Formula  Symmetry  System  Functional  Maximum PF/τ at 300 K [×10¹⁰ W/(m K² s)]  Maximum PF/τ at 600 K [×10¹⁰ W/(m K² s)]  Maximum PF/τ at 900 K [×10¹⁰ W/(m K² s)]
Sn(PF6)F  P1  electrons  HSE06+SOC  6.5  15  20